DFT results

Formula  Symmetry  Case  Method  Result
As6Ca6Cu5Rh  P-62m, hexagonal  (11-23) surface plane  r2SCAN meta-GGA  surface energy 1.0 J/m2
B-tantalum pentoxide  -  manganese substituting for tantalum (Mn_Ta)  r²SCAN with HSE06 band edges  emission width at 300 K (hole capture at charge -2) 0.68 eV